First-principles data

At the r2SCAN level, In6O (space group No. 166) shows a cell volume (hexagonal axes, Z = 6) of 1285 Å³. At the SevenNet-l3i5 (machine-learned potential) level, SnHfO4 (space group No. 115) shows a unit cell volume of 70.11 Å³, a number of atoms in the cell of 6 and a volume per atom of 11.69 Å³. According to r2SCAN+rVV10, RhLu3O6 (space group No. 146) has a volume of the conventional unit cell (hexagonal axes) of 379.5 Å³ and a number of formula units Z of 3. At the HSE06 level, CdAg2SiS3Te (space group No. 8) shows a conventional cell volume (Z = 2) of 392.3 Å³. According to PET-OMat-S (machine-learned potential), MoGaO4 (space group I41md) has a cell volume V (Z = 4) of 263.5 Å³ and a volume per atom of 10.98 Å³. According to r2SCAN+U, Al2NiO5 (space group No. 2) has a cell volume V (Z = 4) of 301.8 Å³. At the MACE-MPA-0 (machine-learned potential) level, ZnGeP2 (space group No. 160) shows a volume of the conventional unit cell (hexagonal axes) of 247.1 Å³, a number of atoms in the cell of 12 and a volume per atom of 20.60 Å³. According to r2SCAN, Zr2OsCu2Al (space group P-3m1) has a unit cell volume of 95.88 Å³, a number of formula units Z of 1 and a volume per atom of 15.98 Å³. At the r2SCAN+rVV10 level, W4Se5S3 (space group No. 160) shows a cell volume V (hexagonal axes) of 709.9 Å³ and a number of formula units Z of 3. At the r2SCAN+rVV10 level, HoOBr (space group No. 129) shows a unit-cell volume (Z = 2) of 118.5 Å³ and a volume per atom of 19.75 Å³. According to r2SCAN, Ta5RhPt4 (space group P4/mmm) has a unit-cell volume of 160.3 Å³ and a number of formula units Z of 1. According to r2SCAN, Sn2RhCa (space group No. 63) has a volume of the conventional unit cell (Z = 4) of 355.4 Å³ and a volume per atom of 22.21 Å³. According to PET-OMat-S (machine-learned potential), Ba2SiS2Se2 (space group P21/m) has a cell volume V of 418.3 Å³, a number of atoms in the cell of 14 and a volume per atom of 29.88 Å³. At the r2SCAN+rVV10 level, ReMo8S15 (space group No. 8) shows a cell volume V (48 atoms) of 845.3 Å³. At the r2SCAN level, HfNa2F6 (space group No. 162) shows a unit cell volume of 124.5 Å³ and a number of atoms in the cell of 9. At the r2SCAN level, SnYO2N (space group No. 185) shows a cell volume V (30 atoms) of 411.3 Å³. According to r2SCAN+U+rVV10, CoBiGeO5 (space group No. 15) has a unit cell volume of 385.3 Å³ and a number of formula units Z of 4. At the PBEsol level, RhLaGe3 (space group No. 107) shows a unit cell volume of 194.3 Å³ and a number of atoms in the cell of 10. According to LDA, α-cristobalite SiO2 (space group No. 92) has a volume of the unit cell (12 atoms) of 142.9 Å³ and a volume per atom of 11.90 Å³. At the r2SCAN level, Cu2InAlTe4 (space group I-4) shows a unit cell volume of 461.3 Å³ and a number of formula units Z of 2. According to optB88-vdW, cubic CdTe has a volume of the unit cell of 292.3 Å³ and a number of formula units Z of 4. According to PBEsol, ZnCaC3 (space group No. 191) has a cell volume of 136.0 Å³ and a number of atoms in the cell of 10. According to SCAN, CaC2 (space group No. 139) has a conventional cell volume of 94.68 Å³ and a number of atoms in the cell of 6. At the r2SCAN level, Al2Zn7Ag3 (space group No. 10) shows a conventional cell volume (12 atoms) of 191.5 Å³. At the PET-OMat-S (machine-learned potential) level, Sn4MgSe5 (space group No. 166) shows a unit cell volume (hexagonal axes) of 795.4 Å³ and a number of atoms in the cell of 30. According to r2SCANh, IrS2 (space group Pnma) has a volume of the conventional unit cell of 399.1 Å³ and a number of atoms in the cell of 24. At the PBEsol level, Al2Co3Ti (space group No. 164) shows a volume of the unit cell of 70.18 Å³ and a number of formula units Z of 1. According to r2SCAN, Ag3LiO4 (space group No. 218) has a unit cell volume (Z = 2) of 193.3 Å³. At the r2SCAN level, Ti3La2K2O10 (space group No. 139) shows a unit cell volume (Z = 2) of 447.8 Å³ and a volume per atom of 13.17 Å³. At the PBEsol level, Ti3In2 (space group R-3m) shows a cell volume V (hexagonal axes) of 274.2 Å³ and a number of atoms in the cell of 15. According to SCAN, HgGeTeO6 (space group No. 149) has a unit cell volume of 111.5 Å³, a number of atoms in the cell of 9 and a volume per atom of 12.39 Å³. According to r2SCAN+rVV10, Al2Ba3P4 (space group No. 15) has a conventional cell volume (36 atoms) of 993.2 Å³.